DFT results

crystal  symmetry  method  result
TaZr2CN2  Imm2  HSE06  unit-cell volume (12 atoms) 139.9 Å³; volume per atom 11.66 Å³
monoclinic Au₄In₃Pd₂  C2/c  PET-OMat-S (machine-learned potential)  conventional cell volume (36 atoms) 672.7 Å³; volume per atom 18.68 Å³
monoclinic CGe₃Si₅Sn₃  Cm  PET-OMat-S (machine-learned potential)  unit cell volume (24 atoms) 547.2 Å³
tetragonal HgLi₂PbTe₄  I-42m  HSE06  cell volume (16 atoms) 536.3 Å³; volume per atom 33.52 Å³